{"formula": "rhombohedral Ru₄CuAg₃", "sg": "#166", "xc": "DFT-PBE", "volume of the unit cell (hexagonal axes) [Å³]": 361.2, "number of atoms in the cell": 24, "volume per atom [Å³]": 15.05}
{"formula": "matlockite-type SrFBr", "xc": "DFT-PBE", "volume of the unit cell [Å³]": 136.2, "number of atoms in the cell": 6}
{"formula": "orthorhombic GeH₃Cl", "sg": "#36", "xc": "r2SCAN+D4", "volume of the unit cell [Å³]": 322.0, "number of atoms in the cell": 20, "volume per atom [Å³]": 16.10}
{"formula": "tetragonal CdHgTe₂", "sg": "#115", "xc": "DFT-PBEsol", "volume of the unit cell [Å³]": 138.3, "number of formula units Z": 1}
{"formula": "wurtzite CdO", "xc": "DFT-r2SCAN", "volume of the unit cell [Å³]": 65.00, "number of atoms in the cell": 4, "volume per atom [Å³]": 16.25}
{"formula": "Al2Te3", "sg": "I41md", "xc": "PET-OMat-S (machine-learned potential)", "volume of the unit cell (Z = 4) [Å³]": 738.6}
{"formula": "trigonal RbLiSnF₆", "sg": "#149", "xc": "BLYP", "volume of the unit cell [Å³]": 164.8, "number of atoms in the cell": 9, "volume per atom [Å³]": 18.31}
{"formula": "4H-SiC", "sg": "#186", "xc": "OFR2", "volume of the unit cell (Z = 4) [Å³]": 83.38}